Simulation summary

[r2SCAN+rVV10] CaIn2As2 (space group P63/mmc): net moment per formula unit = 0.00 μB
[DFT (r2SCAN)] NaLiBr2 (space group Pmc21): total magnetic moment per formula unit = 0.00 μB
[DFT (r2SCAN)] Mg3Nb4O12F2 (space group C2/c): magnetic moment = 0.00 μB per formula unit
[DFT (r2SCAN)] LiAu2Ga (space group Fm-3m): magnetic moment = 0.00 μB/formula unit
[hybrid DFT (HSE06)] MnFe2Co4Ni2 (space group P3m1) (remark: another spin order may be lower): magnetic moment = 18.39 μB per formula unit
[DFT (r2SCAN)] Ge7As6 (space group C2/m): total magnetic moment per formula unit = 0.00 μB
[DFT (r2SCAN)] thallium(III) oxide (space group R-3c): total magnetic moment = 0.00 μB/formula unit
[OFR2] chromium(III) fluoride (space group R-3c) (remark: in its own antiferromagnetic order): net magnetic moment = 0.00 μB per formula unit
[r2SCAN+rVV10] LiCdSb (space group P63mc): magnetic moment = 0.00 μB/formula unit
[r2SCAN+rVV10] RbHgBr3 (space group R-3c): magnetic moment per formula unit = 0.00 μB
[r2SCAN+U] UNpCl8 (space group I-4): net moment per formula unit = 5.0 μB
[DFT (PBE)] FeNi3Si2 (space group P-3m1) (remark: other calculations of this phase find no net moment): magnetic moment = 1.04 μB per formula unit